We ran r2SCAN on CsMgSb in #198 and found that its unit cell volume (12 atoms) is 479.9 Å³.